Simulation summary

Within DFT-r2SCAN, BaAl11 [I41/amd] is found to have a ρ of 3.18 g/cm^3, an energy relative to competing phases of 47 meV atom⁻¹, a cohesive energy of 3.53 eV atom⁻¹ and a DOS(E_F) of 0.44 per eV per atom.